r2SCAN predicts that La₂Ga₃Al₂ (Cmcm) has a ΔE_hull of 91 meV per atom, a cohesive energy of 3.96 eV/atom, a DOS at the Fermi level of 0.40 per eV per atom, a Sommerfeld parameter γ from the bare DOS at EF of 6.58 mJ/(mol K²) and a density ρ of 5.68 g cm⁻³.